DFT results

[r2SCAN+DMFT at 600 K with a fixed double counting] Ti4GeSb2 (space group I4/mcm): share of the density of states projected onto magnetic ions at the poorer gap edge in dynamical mean-field theory (0 if there is no gap or a wide band sets it) = 0.00 %, electronic heat capacity coefficient by DMFT = 18.13 mJ/(mol K²)
[r2SCAN+rVV10] AgB4FO6 (space group C2): constant-volume heat capacity at 50 K = 41 J/(mol K), constant-volume heat capacity at 100 K = 76 J/(mol K), constant-volume heat capacity at 200 K = 125 J/(mol K), constant-volume heat capacity at 298 K = 164 J/(mol K), constant-volume heat capacity at 600 K = 238 J/(mol K), constant-volume heat capacity at 1000 K = 272 J/(mol K)
[r2SCAN meta-GGA] Hf2TaCo2 (space group Immm): formation energy relative to the convex hull = 152 meV atom⁻¹, cohesive energy = 6.21 eV per atom, DOS(EF) = 0.87 per eV per atom, γ_band = 10.30 mJ/(mol K²), density ρ = 13.24 g/cm^3, formation energy per atom including spin-orbit coupling = -0.192 eV per atom
[r2SCAN meta-GGA] Al2Ga2GeO8 (space group C2/m): S_vib(50 K) = 5 J/(mol K), S_vib(100 K) = 31 J/(mol K), S_vib(200 K) = 109 J/(mol K), S_vib(298 K) = 186 J/(mol K), S_vib(600 K) = 368 J/(mol K), S_vib(1000 K) = 523 J/(mol K)